We ran PET-OMat-S (machine-learned potential) on ScInAl$_2$N$_4$ [No. 12] and found that its lowest optical phonon at the zone centre (negative if imaginary) is 162.2 cm⁻¹.
We ran PET-OMat-S (machine-learned potential) on Y4P3Sb [Cmmm] and found that its lowest optical phonon at the zone centre (negative if imaginary) is 91.54 cm⁻¹.
We ran vdW-DF-C09 on RuCu$_2$Al [No. 216] and found that its lowest optical phonon at the zone centre (negative if imaginary) is 185.7 cm⁻¹.
We ran r2SCAN meta-GGA on K$_2$UO$_4$ [No. 139] and found that its lowest optical phonon at the zone centre (negative if imaginary) is 99.66 cm⁻¹, its mean electronic relative permittivity is 3.562, its long-wavelength refractive index (mean over directions) is 1.887 and its birefringence (extraordinary less ordinary index) is -0.245.